DFT results

Task: estimate the hybrid DFT (HSE06) result for HfTi3CN3 (space group P4/mmm).
Answer: DOS near EF (about ±0.2 eV) 0.294 states/eV per atom

Q: What does DFT (r2SCAN) give for PtIr2Mg3Y2La (space group Amm2)?
A: The rigidity modulus is 34.6 GPa, the Young's modulus (Y) is 92.1 GPa, the Poisson's ratio σ is 0.33, the theoretical density is 8.39 g/cm^3, the bulk modulus is 91.0 GPa and the universal elastic anisotropy index is 0.39.

Q: What does HSE06 with spin–orbit coupling give for holes in ZrNb3O6 (space group R-3)?
A: The absolute Seebeck coefficient S(T = 300 K) at doping level N = 1e+18 cm⁻³ is 624 μV K⁻¹, the absolute Seebeck coefficient S(T = 300 K) at doping level N = 1e+19 cm⁻³ is 426 μV K⁻¹, the absolute Seebeck coefficient S(T = 300 K) at doping level N = 1e+20 cm⁻³ is 233 μV K⁻¹ and the absolute Seebeck coefficient S(T = 300 K) at doping level N = 1e+21 cm⁻³ is 75 μV K⁻¹.

Task: estimate the r2SCAN+rVV10 result for In2GeTe6 (space group C2/c).
Answer: Pugh ratio (K/G) 1.53, longitudinal sound velocity vL 2.36 km/s, transverse elastic wave velocity vt 1.39 km/s, average sound velocity 1.55 km/s, θD 137 K and κ_min 0.26 W/m-K

Q: What does PET-MAD-S 1.6 (machine-learned potential) give for SnNi3 (space group I4/mmm) ((110) in-plane biaxial strain of -3%)?
A: The frequency of the lowest Γ-point optical mode (negative values denote imaginary frequencies) is 163.8 cm⁻¹.

Q: What does the study of adsorption in HSE06 (starting from r2SCAN's structures) give for the (011) surface of MgCrO4 (magnesium chromate(VI)) (space group Cmcm)?
A: The E_ads of NH3 (HSE06) is -0.99 eV.

Task: estimate the DFT (r2SCAN) result for Pd2Ti2SiGe (space group P2_1/m) ((2+2) SL) (remark: doubtful: the average over energy may be far from the value at the Fermi level itself, and can even change the other way).
Answer: DOS near EF (about ±0.4 eV) 0.409 states/eV per atom

Q: What does DFT (r2SCAN) give for Sc6CuS5 (space group C2/m)?
A: The optical absorption per unit volume of a small spherical particle in water between 400 and 700 nm is 36 μm²/μm³ and the optical absorption per unit volume of a small spherical particle in water between 700 and 1350 nm is 5.9 μm²/μm³.

Q: What does r2SCAN+D3(BJ) give for MoCu2Cl6 (space group R-3)?
A: The lattice parameter a is 6.203 angstrom, the length of lattice vector c is 17.37 angstrom, the theoretical density is 3.750 g/cm^3, the mean distance to the closest neighbouring atom is 2.233 angstrom, the distance from chlorine to the closest atom in its first coordination shell is 2.211 angstrom and the maximum first-shell Cl–neighbour separation r_max is 2.410 angstrom.

Q: What does DFT (r2SCAN) give for kieserite-type ZnSeO4·H2O?
A: The effective hole mass parallel to b is 1.8 mₑ, the effective hole mass along a direction tilted 7° from the c axis is 2.5 mₑ and the effective hole mass along a direction tilted 7° from the normal to the b–c plane is 16 mₑ.

Task: estimate the DFT (LDA) result for a substitutional Mg impurity at the Na site (site 1 of 2) in PbAgNa2Cl6 (space group R3) (1 of 8 replaced).
Answer: DOS near EF (about ±0.4 eV) 0.335 states/eV per atom

Q: What does r2SCAN+rVV10 shifted to the HSE06 gap give for SeAt (space group P-1)?
A: The refractive index in the long-wavelength limit is 3.23, the electronic part of the relative permittivity (εel) is 10.4, the n(589 nm) is 3.29, the long-wavelength birefringence is 1.537, the optical birefringence at 589 nm is 1.582 and the photon energy hν at the 1 per micron onset of direct absorption is 1.49 eV.

Q: What does DFT (r2SCAN) give for Sr2Mn3Bi2O2 (space group I4/mmm)?
A: The electric field gradient (EFG) Vzz at strontium nuclei is 1.93 ×10²¹ V/m², the (Vxx − Vyy)/Vzz at the Sr site is 0.15, the unsigned quadrupole coupling constant (QCC) of Sr is 14.2 MHz, the highest NQR transition frequency for Sr is 2.37 MHz, the electric field gradient (EFG) Vzz at bismuth nuclei is 6.24 ×10²¹ V/m² and the (Vxx − Vyy)/Vzz at the Bi site is 0.22.

Task: estimate the learned potential, on a structure that it relaxed and DFT didn't result for the (001) surface of Ta8Na3N12 (space group C2/m).
Answer: E_ads(O) from an ML potential on its own relaxed geometry without DFT relaxation -0.46 eV

Task: estimate the DFT (r2SCAN) result for CaGa3B4O12 (space group R32).
Answer: unsigned quadrupole coupling constant (QCC) of Ga 11.3 MHz and highest NQR transition frequency for Ga 5.88 MHz

Task: estimate the r2SCAN+rVV10 result for NpHgGeI6 (space group P312).
Answer: Hg 5d orbital occupancy per atom 10, centre of gravity of the occupied Hg 5d states with respect to the top of the valence band -5.16 eV, Np 6d orbital occupancy per atom 2.3, Np 5f orbital occupancy per atom 4.0, centre of gravity of the occupied Np 5f states with respect to the top of the valence band -1.71 eV and Ge 4s orbital occupancy per atom 2.0

Q: What does PBEsol+U give for ZnCdMg2Se4 (space group P-4m2)?
A: The orientationally averaged electronic relative permittivity εr,∞ is 5.861, the zero-frequency electronic refractive index (directional average) is 2.421 and the extraordinary minus ordinary refractive index is -0.023.

Task: estimate the DFT (r2SCAN) result for Co4La2Ge3As (space group P4mm).
Answer: bulk modulus B 109 GPa

Q: What does hybrid DFT (HSE06) give for Fr2GeB4O9 (space group C2)?
A: The theoretical smallest direct band-gap energy Eg,dir is 5.81 eV, the theoretical Eg^SOC is 5.79 eV and the theoretical SOC-corrected minimum direct gap is 5.81 eV.

Task: estimate the DFT-PBEsol result for Sc4CS3 (space group I4/mmm).
Answer: elastic stiffness coefficient c33 241.4 GPa, elastic stiffness coefficient c44 61.97 GPa, νH 0.215, longitudinal sound velocity vl (polycrystalline) 7.740 km/s, transverse acoustic velocity vT in polycrystalline form 4.663 km/s and Debye temperature from elastic wave velocities 608.8 K

Task: estimate the r2SCAN+rVV10 result for the (100) surface of RuTeSe (space group P2_13).
Answer: specific surface energy 1.2 J/m^2

Task: estimate the r2SCAN+D4 result for Hf2Se3S3 (space group Pm).
Answer: magnetization M 0.0 μB/atom

Task: estimate the DFT (r2SCAN) result for Pt5Fe (space group P4/mmm).
Answer: V/N 15 Å^3/atom

Q: What does DFT (r2SCAN) give for Ir4TaCe2Si3 (space group P-4m2)?
A: The electric field gradient (EFG) Vzz at tantalum nuclei is 11.4 ×10²¹ V/m², the (Vxx − Vyy)/Vzz at the Ta site is 0.00, the unsigned quadrupole coupling constant (QCC) of Ta is 878 MHz and the highest NQR transition frequency for Ta is 188 MHz.

Task: estimate the r2SCAN with spin–orbit coupling result for ZnMn4C2As (space group P-6m2).
Answer: magnetocrystalline anisotropy energy per unit volume -0.67 MJ/m³ and E_MAE -0.095 meV per magnetic atom

Q: What does r2SCAN+U give for Na2PbNiF8 (space group Cmmm)?
A: The V/N is 14 Å^3/atom.

Task: estimate the DFT (r2SCAN) result for Ni4SrSb12 (space group Im-3).
Answer: rigidity modulus 31.4 GPa, Young's modulus (Y) 82.9 GPa, Poisson's ratio σ 0.32, theoretical density 7.39 g/cm^3, bulk modulus 77.4 GPa and universal elastic anisotropy index 0.45

Q: What does DFT (r2SCAN) give for CoNi2PdN (space group P4/mmm)?
A: The magnetization M is 0.7 μB/atom.

Experiment gives Ca3Al2O6 (Pa-3) a Young's modulus of 145 GPa.
Q: What does DFT (r2SCAN) give for Ca3Al2O6 (space group R3c)?
A: The rigidity modulus is 52 GPa and the Young's modulus (Y) is 133 GPa.

Task: estimate the hybrid DFT (HSE06) result for Hg2Mn2SeTe3 (space group P3m1) (remark: not the ground state).
Answer: V/N 33 Å^3/atom

Q: What does r2SCAN+rVV10 with HSE06 band edges give for Sb on Sn's site in BaZnSnS4 (space group Fdd2) (site 16b at 0.11 0.38 0.75)?
A: The 300 K emission peak width (FWHM) for capture of a VBM hole by the 0 charge state is 0.47 eV.

Q: What does r2SCAN+rVV10 give for BiInY2 (space group Cmcm)?
A: The D(EF) with spin-orbit interaction is 0.49 per eV per atom.